DFT results

Within PBEsol, tetragonal Co2AlGe (P4/mmm, no. 123) is found to have a longitudinal speed of sound in a polycrystal of 6.360 km/s, a transverse speed of sound in a polycrystal of 3.385 km/s and an elastic Debye temperature of 499.8 K.
cubic Mo7Ni (Im-3m, no. 229) was studied in PET-OMat-S (machine-learned potential), where its longitudinal speed of sound in a polycrystal equals 6.011 km/s, its transverse speed of sound in a polycrystal equals 3.061 km/s and its elastic Debye temperature equals 412.1 K.
Within PBEsol, orthorhombic Ti6W3NiPd2 (Immm, no. 71) is found to have a longitudinal speed of sound in a polycrystal of 5.438 km/s, a transverse speed of sound in a polycrystal of 2.852 km/s and an elastic Debye temperature of 386.5 K.
Within MACE-MPA-0 (machine-learned potential), RhPdAgIn (F-43m) is found to have a longitudinal speed of sound in a polycrystal of 4.062 km/s, a transverse speed of sound in a polycrystal of 1.796 km/s and an elastic Debye temperature of 235.6 K.
cubic LaYAgZn (F-43m, no. 216) was studied in PET-MAD-S 1.6 (machine-learned potential), where its longitudinal speed of sound in a polycrystal equals 3.511 km/s, its transverse speed of sound in a polycrystal equals 1.760 km/s and its elastic Debye temperature equals 200.4 K.